DFT results

At the r²SCAN level, monoclinic La2PtGa (P21/m) shows an energy above hull of 54 meV/atom, a cohesive energy of 5.02 eV/atom, a states at Fermi level of 0.78 per eV per atom, an unenhanced Sommerfeld coefficient of 7.36 mJ/(mol K²), a density of 8.40 g/cm³ and a formation energy with spin-orbit coupling of -0.917 eV/atom.
According to r²SCAN, LaCoNb2N4 (Cmcm) has an energy above hull of 87 meV/atom, a cohesive energy of 6.19 eV/atom, a states at Fermi level of 0.17 per eV per atom, an unenhanced Sommerfeld coefficient of 3.20 mJ/(mol K²) and a density of 7.79 g/cm³.
At the r²SCAN level, MgNiRuGe (F-43m) shows an energy above hull of 110 meV/atom, a cohesive energy of 4.35 eV/atom, a states at Fermi level of 0.45 per eV per atom, an unenhanced Sommerfeld coefficient of 4.24 mJ/(mol K²) and a density of 8.11 g/cm³.
At the r²SCAN level, orthorhombic Sm2ReC2 (Pnma) (remark: 4f levels left out) shows a states at Fermi level of 0.37 per eV per atom, an unenhanced Sommerfeld coefficient of 4.30 mJ/(mol K²), a density of 9.64 g/cm³ and a states at Fermi level with spin-orbit coupling of 0.35 per eV per atom.
At the r²SCAN level, rhombohedral RuRh2PtGa4 (R-3m) shows an energy above hull of 60 meV/atom, a cohesive energy of 4.88 eV/atom, a states at Fermi level of 0.38 per eV per atom, an unenhanced Sommerfeld coefficient of 7.20 mJ/(mol K²), a density of 11.75 g/cm³ and a formation energy with spin-orbit coupling of -0.589 eV/atom.
At the r²SCAN level, amorphous Ir26Zr74 (remark: a learned potential made the glass) shows a states at Fermi level of 0.95 per eV per atom and a bare Sommerfeld coefficient of 2.6 ×10⁻⁴ k_B/K per atom.
At the r2SCAN+rVV10 level, Cu3GaTe4 (R3m) shows an energy above hull of 52 meV/atom, a cohesive energy of 3.32 eV/atom, a states at Fermi level of 0.53 per eV per atom, an unenhanced Sommerfeld coefficient of 10.00 mJ/(mol K²), a density of 6.22 g/cm³ and a formation energy with spin-orbit coupling of -0.140 eV/atom.
According to r²SCAN, orthorhombic BaCu5In2 (Immm) has an energy above hull of 237 meV/atom, a cohesive energy of 3.30 eV/atom, a states at Fermi level of 0.43 per eV per atom, an unenhanced Sommerfeld coefficient of 8.00 mJ/(mol K²) and a density of 7.33 g/cm³.
According to r²SCAN, BaLaMg2Co (P4/mmm) has an energy above hull of 87 meV/atom, a cohesive energy of 2.83 eV/atom, a states at Fermi level of 0.55 per eV per atom, an unenhanced Sommerfeld coefficient of 6.50 mJ/(mol K²) and a density of 4.42 g/cm³.
According to PBEsol+DMFT, tetragonal RuPb2 (P4/mmm) has an electronic heat capacity coefficient γ of 12.321 mJ/(mol K²).
At the r2SCAN+rVV10 level, SnIrSe4 (C2/m) shows an energy above hull of 45 meV/atom, a cohesive energy of 4.03 eV/atom, a states at Fermi level of 0.63 per eV per atom, an unenhanced Sommerfeld coefficient of 9.00 mJ/(mol K²), a density of 7.48 g/cm³ and a formation energy with spin-orbit coupling of -0.387 eV/atom.
At the r²SCAN level, rhombohedral YBiO3 (R3c) shows a volume at 300 K of 15.91 Å³/atom, a density at 300 K of 7.22 g/cm³, a static bulk modulus of 46 GPa, a bulk modulus at 0 K of 47 GPa, a bulk modulus at 300 K of 46 GPa and a heat capacity at constant pressure at 300 K of 105.0 J/(mol K).
According to PBEsol+DMFT, Zn2RuGa3 (R-3m) has an electronic heat capacity coefficient γ of 3.588 mJ/(mol K²).
At the r²SCAN level, cubic CrMnNiGa (F-43m) shows an energy above hull of 54 meV/atom, a cohesive energy of 3.77 eV/atom, a states at Fermi level of 0.63 per eV per atom, an unenhanced Sommerfeld coefficient of 5.92 mJ/(mol K²) and a density of 7.63 g/cm³.
At the PBEsol+DMFT level, orthorhombic Ta5Ru6Pt (Immm) shows an electronic heat capacity coefficient γ of 16.78 mJ/(mol K²).
At the r2SCAN+rVV10 level, hexagonal SrCuBi (P63/mmc) shows a vibrational entropy (50 K) of 24.0 J/(mol K), a vibrational entropy (100 K) of 60.0 J/(mol K), a vibrational entropy (200 K) of 106.8 J/(mol K), a vibrational entropy (298 K) of 135.6 J/(mol K), a vibrational entropy (600 K) of 187.2 J/(mol K) and a vibrational entropy (1000 K) of 225.3 J/(mol K).